Simulation summary

We ran r2SCAN meta-GGA on Na$_2$SnTe$_4$Zn (I$\bar{4}$) and found that its lowest optical phonon frequency at Γ (imaginary shown as negative) is 34.06 1/cm.

When Pd$_3$PtY$_2$ (R$\bar{3}$m) is calculated with DFT (PBEsol), the lowest optical phonon frequency at Γ (imaginary shown as negative) is 15.67 1/cm.

We ran r2SCAN meta-GGA on AlAsIn$_2$P$_2$ (Cm) (P = 2 GPa) and found that its lowest optical phonon frequency at Γ (imaginary shown as negative) is 44.19 1/cm.

When GaIr$_2$Sc (Fm$\bar{3}$m) (-2% isotropic strain within the (110) plane) is calculated with HSE06 hybrid DFT, the lowest optical phonon frequency at Γ (imaginary shown as negative) is 164.0 1/cm.

We ran DFT (PBEsol) on alpha-PdTi ((100) biaxial strain, ε$_∥$ = +2.4%, ε$_⊥$ = 0) and found that its lowest optical phonon frequency at Γ (imaginary shown as negative) is 71.97 1/cm.

When C$_4$NbSi$_2$Ta (P3m1) (uniaxial strain ∥ [11$\bar{2}$0]: -1.6%) is calculated with DFT (PBEsol), the lowest optical phonon frequency at Γ (imaginary shown as negative) is 71.95 1/cm.

We ran MACE-MPA-0+D3(BJ) (machine-learned potential) on AsS$_2$Sc$_3$Se$_4$ (Cm) (uniaxial strain ∥ [010]: +1.5%) and found that its lowest optical phonon frequency at Γ (imaginary shown as negative) is 67.41 1/cm.

When CdHg$_2$Te$_4$Zn (I$\bar{4}$) is calculated with DFT-LDA, the lowest optical phonon frequency at Γ (imaginary shown as negative) is 26.70 1/cm.